Calculated properties

When RbNpSbO₆ (Imma, #74) is calculated with r2SCAN+U, the field gradient Vzz (Rb) is -1.19 ×10²¹ V/m², the field gradient's asymmetry (Rb) is 0.37, the quadrupole coupling size (Rb) is 3.83 MHz, the highest NQR line (Rb) is 1.96 MHz, the field gradient Vzz (Sb) is -5.76 ×10²¹ V/m² and the field gradient's asymmetry (Sb) is 0.05.